TiV3C in Pnma by DFT (r2SCAN) -> volume of the unit cell 240.4 Å³, number of atoms in the cell 20
ordered Sb2S1.5Te1.5 in P2/m, monoclinic by rVV10 -> volume of the unit cell 297.5 Å³, number of atoms in the cell 10
ordered In0.5Ga0.5Sb in P3m1, trigonal by DFT (PBEsol) -> volume of the unit cell (4 atoms) 126.3 Å³
Cu2ZrCl6 in R3, rhombohedral by HSE06+D3(BJ) -> volume of the unit cell (hexagonal axes, Z = 3) 610.4 Å³
LaGdRu6C2 in Fm-3m, cubic by DFT (r2SCAN) -> volume of the unit cell 584.4 Å³, number of atoms in the cell 40, volume per atom 14.61 Å³
AgCu2In in P4/mmm by DFT (r2SCAN) -> volume of the unit cell (Z = 1) 61.25 Å³, volume per atom 15.31 Å³
potassium iron trifluoride (KFeF3) in I4/mcm, tetragonal by r2SCAN+U -> volume of the unit cell (Z = 4) 280.2 Å³
Y6Ge3SeS2 in C2/m, monoclinic by DFT (r2SCAN) -> volume of the unit cell 579.2 Å³, number of atoms in the cell 24
Hf3NbC4 in Cmmm by r2SCAN+rVV10 -> volume of the unit cell 192.6 Å³, number of formula units Z 2
MoSi5Sn6 in P3m1 by hybrid DFT (HSE06) -> volume of the unit cell 332.8 Å³, number of formula units Z 1, volume per atom 27.73 Å³
CsTiVBr6 in C2, monoclinic by r2SCAN+U+rVV10 -> volume of the unit cell 640.6 Å³, number of atoms in the cell 18, volume per atom 35.59 Å³
Hf2SnN MAX phase in P6_3/mmc, hexagonal by DFT (LDA) -> volume of the unit cell (8 atoms) 127.1 Å³